When SrMg2WN4 [I-42m] (temperature: 300) is calculated with Boltzmann equation in PET-MAD, on a structure that the potential relaxed and DFT didn't, the mean lattice thermal conductivity at 300 K by the Boltzmann equation in a learned potential is 10.67 W/(m K), the lattice thermal conductivity in its best direction at 300 K by the Boltzmann equation in a learned potential is 12.44 W/(m K), the lattice thermal conductivity in its worst direction at 300 K by the Boltzmann equation in a learned potential is 7.12 W/(m K), the ratio of the best direction's lattice thermal conductivity to the worst's at 300 K by the Boltzmann equation in a learned potential is 1.75, the mean lattice thermal conductivity with one isotope of each element at 300 K by the Boltzmann equation in a learned potential is 10.83 W/(m K) and the mean width of the phonons, as a share of their frequency, at 300 K by the Boltzmann equation in a learned potential is 1.3 %.
We ran r²SCAN+rVV10 on Hf$_2$Zr$_3$PbSb$_3$ [#63] and found that its density is 10.09 g/cm³, its cohesive energy is 5.38 eV/atom and its states at Fermi level is 0.57 per eV per atom.